Simulation summary

* IrRh₂Te₆ in C2/m: r²SCAN elastic stiffness constant C11 192 GPa, elastic stiffness constant C12 60.0 GPa, elastic stiffness constant C13 62.7 GPa, elastic stiffness constant C22 177 GPa, elastic stiffness constant C23 57.3 GPa, elastic stiffness constant C33 111 GPa
* BaSr2MgSi2O8 in P-3m1: HSE V/N 13.1 A^3/atom
* Sn₃CoMg in C2/m: r²SCAN total DOS at the Fermi energy calculated with SOC 0.36 per eV per atom
* RuNdAsO in P4/nmm, p-type transport: r2SCAN+SOC (remark: The undoped crystal's own electrons and holes change the coefficient by 10 μV/K or more up to 10²¹ per cm³ at 300 K, up to 10²¹ at 600 K and up to 10²¹ at 900 K, and the second set's often at heavier doping and lower temperature too. Those values hang on the overlap, and on giving electrons and holes the same relaxation time. r2SCAN can close a real gap. In the DFT code and without spin-orbit coupling, HSE06 gives these bands no gap) thermopower S with 1e+18 carriers/cm³ at 300 K 3 μV/K, thermopower S with 1e+19 carriers/cm³ at 300 K 3 μV/K, thermopower S with 1e+20 carriers/cm³ at 300 K 3 μV/K, thermopower S with 1e+21 carriers/cm³ at 300 K 1 μV/K